DFT results

## Ca4P2Te [I-42d], (110) surface, ending in half a plane of Ca over P, Ca, Te, Ca, P, 2 Ca and P
r2SCAN+rVV10 results
bulk CBM minus lowest unoccupied surface-state energy: 0.40 eV
mean of the two principal surface stresses (tension positive): 0.4 N/m

## La2Ni2O5(011) surface [C2/c, #15], terminated by O over 2 O
r2SCAN+U results
bulk CBM minus lowest unoccupied surface-state energy: 0.78 eV
mean of the two principal surface stresses (tension positive): 0.2 N/m

## SbAsS3(102) surface [Pnma, #62], terminated by a half layer of S over Sb
r2SCAN+rVV10 results
bulk CBM minus lowest unoccupied surface-state energy: 0.35 eV
mean of the two principal surface stresses (tension positive): 0.2 N/m

## 6H-perovskite Ba3CoSb2O9(0001) surface, terminated by a half layer of Co over BaO3
r2SCAN+U results
bulk CBM minus lowest unoccupied surface-state energy: 0.35 eV
mean of the two principal surface stresses (tension positive): -1.5 N/m

## Y3AsO6 [Cmc21], (010) surface, ending in As over 2 O, O and 2 Y
DFT (r2SCAN) results
bulk CBM minus lowest unoccupied surface-state energy: 2.97 eV
mean of the two principal surface stresses (tension positive): 0.8 N/m